With HSE, we obtain for Al2InN3 in No. 36 a total magnetic moment per atom of 0.00 μ_B/atom.